## HfTiNiRh [F-43m]
r2SCAN results
Poisson ratio (ν): 0.45
density ρ: 10.5 g/cm^3
modulus of hydrostatic compression: 173 GPa